Calculated properties

We ran r²SCAN+rVV10 on CuAu(101) on ZrO2(101) (tetragonal zirconia structure) (remark: this method failed a lab check: a work of adhesion's change between two substrates) and found that its work of interfacial separation per unit area is 0.83 J/m^2, its adhesion energy W<sub>ad</sub> (capped at twice the metal's surface energy) is 0.83 J/m^2 and its wetting angle is 114 deg.

We ran r²SCAN+rVV10 on Pm-3m HfRu(111) on Cmcm CaAg(010) and found that its interface separation energy is 2.59 J/m^2, its shortest nearest-neighbor distance across the interface is 2.70 Å and its Φ(HfRu) − Φ(CaAg) is 1.47 eV.

When trigonal CaMg<sub>2</sub>N<sub>2</sub> (0001) on a tetragonal Ca<sub>4</sub>As<sub>2</sub>O (001) substrate is calculated with r²SCAN+rVV10, the interface separation energy is 0.85 J/m^2, the shortest nearest-neighbor distance across the interface is 2.42 Å and the interfacial dipole shift is -0.50 eV.

When cubic FeNi<sub>3</sub> (110) on a cubic HgPo (110) substrate is calculated with r²SCAN+rVV10, the interface separation energy is 2.64 J/m^2, the shortest nearest-neighbor distance across the interface is 2.53 Å and the Φ(FeNi<sub>3</sub>) − Φ(HgPo) is -0.45 eV.

We ran r²SCAN+rVV10 on tetragonal CuInS<sub>2</sub> (110) on a cubic TbNiSb (110) substrate and found that its interface separation energy is 1.45 J/m^2, its shortest nearest-neighbor distance across the interface is 2.28 Å and its interfacial dipole shift is 1.23 eV.

When P-3m1 MgCl2(0001) on Cmcm DyCl3(010) is calculated with r²SCAN+rVV10, the interface separation energy is 0.166 J/m^2, the shortest nearest-neighbor distance across the interface is 3.23 Å and the interfacial dipole shift is 0.0502 eV.

We ran r²SCAN+rVV10 on hexagonal Zr<sub>2</sub>InN (0001) on a tetragonal InGaAs<sub>2</sub> (112) [zincblende (110)] substrate (remark: this method failed a lab check: work of separation) and found that its interface separation energy is 2.83 J/m^2.

We ran r²SCAN+rVV10 on hexagonal Li<sub>3</sub>N (10-10) on a rhombohedral NaInSe<sub>2</sub> (01-12) substrate and found that its interface separation energy is 0.459 J/m^2, its shortest nearest-neighbor distance across the interface is 2.63 Å and its interfacial dipole shift is -1.92 eV.

We ran r²SCAN+rVV10 on cubic ZnSe (111)B on a trigonal La<sub>2</sub>O<sub>3</sub> (0001) substrate, fit 2 and found that its interface separation energy is 0.998 J/m^2, its shortest nearest-neighbor distance across the interface is 1.86 Å and its interfacial dipole shift is 0.460 eV.

We ran r²SCAN+rVV10 on tetragonal Ba<sub>2</sub>ZrO<sub>4</sub> (001) on a tetragonal Ag<sub>2</sub>BaGeS<sub>4</sub> (001) substrate and found that its interface separation energy is 0.47 J/m^2, its shortest nearest-neighbor distance across the interface is 2.18 Å and its interfacial dipole shift is -1.68 eV.

When cubic Au (100) on a tetragonal Ca<sub>4</sub>Bi<sub>2</sub>O (001) substrate is calculated with r²SCAN+rVV10 (remark: this method failed a lab check: work of separation), the interface separation energy is 1.46 J/m^2.

When I4/m Ti5Se4(100) on P42/mnm SnO2(110) is calculated with r²SCAN+rVV10 (remark: this method failed a lab check: work of separation), the interface separation energy is 1.04 J/m^2.